Simulation summary

| formula | symmetry | case | functional | remark | result |
|---|---|---|---|---|---|
| lanthanum lutetium phosphide LaLuP2 | P4/mmm, No. 123 | P2/m chemical order, 67% hetero-pairs | TM | - | density of states within about 0.4 eV of the Fermi level 0.151 states/eV per atom |
| potassium yttrium neptunium selenide K3Y3NpSe8 | R-3m, No. 166 | - | r2SCAN+rVV10 | - | calculated band gap 1.46 eV |
| titanium niobium tantalum carbide TiNb4TaC6 | P1, No. 1 | neutral V_{Nb} (site 1 of 4), supercell of 36 atoms | DFT-LDA | - | density of states within about 0.4 eV of the Fermi level 0.309 states/eV per atom |
| amorphous Hf71Si29 oxynitride with 43% N | - | - | r2SCAN+rVV10 | a learned potential made the glass | harmonic heat capacity (500 K) 0.355 J/(g K); harmonic heat capacity (600 K) 0.370 J/(g K) |
| BaAl(PO4)2 | P-3m1 | - | r²SCAN | - | net moment 0.08 μB per atom |
| F7IK2 | C2/c, No. 15 | - | r²SCAN | - | volume 16.1 Å³ per atom |
| terbium boride TbB6 | Pm-3m, No. 221 | - | r²SCAN | - | volume 9.8 Å³ per atom |
| LaOSe | Cmce, No. 64 | - | r2SCAN with independent particles and HSE06's gap, at long wavelengths | - | long-wave birefringence by independent particles 0.448; long-wave refractive index by independent particles 2.56 |
| MgO6SnTe | P-31c, No. 163 | - | r²SCAN | - | rms displacement at 298 K (Mg, c) 0.083 Å; rms displacement at 298 K (Mg, perpendicular to c) 0.061 Å; rms displacement at 298 K (Sn, c) 0.052 Å; rms displacement at 298 K (Sn, perpendicular to c) 0.053 Å; rms displacement at 298 K (Te, c) 0.051 Å; rms displacement at 298 K (Te, perpendicular to c) 0.047 Å |
| mercury cadmium fluoride HgCd4F10 | R-3m, No. 166 | - | r2SCAN shifted to the HSE06 gap | - | refractive index at long wavelengths 1.63; electronic permittivity 2.65; refractive index at 589 nm 1.65; birefringence at long wavelengths 0.001; birefringence at 589 nm 0.001; Abbe number 51 |
| strontium titanium tin oxide Sr3TiSnO7 | I4mm, No. 107 | - | PET-OMat-S (machine-learned potential) | - | volume 14.0 Å³ per atom |
| infinite-layer CaFeO2 | P4/mmm, No. 123 | - | PBEsol+DMFT | - | largest lasting moment of a d shell in the paramagnet 3.877 μB; largest instantaneous moment of a d shell 3.893 μB |